Computed values

rev-vdW-DF2 predicts that layered hexagonal AlN in #194 has a unit cell volume of 39.68 Å³ and a number of formula units Z of 2.

PET-MAD-S 1.6+D3(BJ) (machine-learned potential) predicts that SrC$_2$ in #12 has a unit cell volume of 229.4 Å³ and a number of atoms in the cell of 12.

DFT (PBEsol) gives Ga$_2$SSe$_2$ in #9 a unit cell volume (Z = 4) of 471.7 Å³ and a volume per atom of 23.58 Å³.

DFT (r2SCAN) predicts that Co$_2$LuB$_2$ in #139 has a unit cell volume (10 atoms) of 110.3 Å³ and a volume per atom of 11.03 Å³.

DFT (PBE) gives AlZr$_4$C$_3$ in #194 a unit cell volume of 245.2 Å³ and a number of formula units Z of 2.

MACE-MPA-0 (machine-learned potential) gives SnAg$_2$H$_6$ in #164 a unit cell volume of 129.3 Å³ and a number of atoms in the cell of 9.

DFT-LDA predicts that Ga2B2N3As in P3m1 has a unit cell volume (Z = 1) of 96.51 Å³.

DFT (r2SCAN) gives NiYC$_2$ in #38 a unit cell volume (Z = 2) of 96.88 Å³.

hybrid DFT (HSE06) predicts that SnGe7O16 in Pmmm has a unit cell volume of 230.9 Å³ and a number of formula units Z of 1.

DFT (r2SCAN) predicts that Mg$_3$CdTe$_4$ in #25 has a unit cell volume of 273.1 Å³ and a number of formula units Z of 1.

DFT (r2SCAN) gives Ti in #225 a unit cell volume (4 atoms) of 69.34 Å³.

r²SCAN+rVV10 predicts that CsCoAmSe3 in Cmcm has a unit cell volume (24 atoms) of 715.7 Å³.